First-principles data

La5Zr3N8 [R-3m] by DFT-r2SCAN → bulk modulus 172 GPa
MnSbO4 [Pbcn], 121Sb Mössbauer spectrum by DFT-r2SCAN → isomer shift against InSb (Sb) 7.97 mm/s, quadrupole coupling (Sb) 4.13 mm/s, field gradient Vzz (Sb) -9.43 ×10²¹ V/m², field gradient's asymmetry (Sb) 0.10